Simulation summary

According to r²SCAN+rVV10, PdSO3 in P21/m has an electron mass within layers of 2.5 m_e, an electron density of states mass of 5.4 m_e, an effective density of conduction states at 300 K of 3.1e+20 per cm³, a distance to the next conduction band of 0.00 eV, a hole mass of 3.5 m_e and a hole mass within layers of 3.9 m_e.
According to r²SCAN+rVV10, BiCu3O2(SeO3)2Br in Pmmn has an electron mass within layers of 1.5 m_e, an electron density of states mass of 1.1 m_e, an effective density of conduction states at 300 K of 2.9e+19 per cm³, a distance to the next conduction band of its spin of 0.06 eV, a distance to the conduction bottom of the other spin of 2.12 eV and a hole mass of 2.1 m_e.